Computed values

Calculations on GeSi2C2Sn (space group P3m1) with PBE yield a volume of the unit cell of 95.06 Å³ and a number of formula units Z of 1.